We ran rev-vdW-DF2 on CsLuCl2Br2 [R3m] and found that its me* is 0.34 m₀.